Within r²SCAN, TaCr8 (I4/mmm) is found to have a unit cell volume of 216.3 Å³ and a number of formula units Z of 2.
Ti2NiC2 (I4/mmm) was studied in r²SCAN, where its conventional cell volume equals 107.5 Å³, its number of atoms in the cell equals 10 and its volume per atom equals 10.75 Å³.
Within r2SCAN+D4, monoclinic copper silver aluminum bromide CuAgAl₂Br₈ (No. 5) is found to have a volume of the unit cell of 724.1 Å³ and a number of atoms in the cell of 24.
trigonal ZnSiN₂ (No. 156) was studied in GGA-PBEsol, where its cell volume V equals 41.84 Å³ and its number of formula units Z equals 1.
tetragonal LaAg₂Cd₂ intermetallic (No. 139) was studied in PET-MAD-S 1.6 (machine-learned potential), where its cell volume V equals 236.9 Å³ and its number of atoms in the cell equals 10.
cubic LiAuCuIn intermetallic (No. 216) was studied in PET-OMAD-S (machine-learned potential), where its volume of the conventional unit cell equals 242.7 Å³ and its number of atoms in the cell equals 16.
hexagonal U₃Fe₂PtGa₃ intermetallic (No. 174) was studied in SOGGA, where its unit-cell volume (9 atoms) equals 147.0 Å³.
Within r²SCAN, orthorhombic CaIrGaAl intermetallic (No. 36) is found to have a unit-cell volume (16 atoms) of 315.5 Å³ and a volume per atom of 19.72 Å³.
orthorhombic niobium molybdenum titanium oxide NbMoTi₂O₈ (No. 21) was studied in MACE-MPA-0 (machine-learned potential), where its cell volume (Z = 2) equals 311.6 Å³ and its volume per atom equals 12.98 Å³.
Within r2SCAN+D3(BJ)-ATM, tetragonal Cd₄SSeTe₂ (No. 121) is found to have a volume of the unit cell of 488.8 Å³ and a number of atoms in the cell of 16.
Within r²SCAN, Ca4SnSe4S (C2/m) is found to have a unit cell volume (Z = 2) of 519.2 Å³ and a volume per atom of 25.96 Å³.
Within GGA-PBEsol, orthorhombic nickel copper germanide NiCuGe₂ (No. 58) is found to have a cell volume of 114.0 Å³ and a number of formula units Z of 2.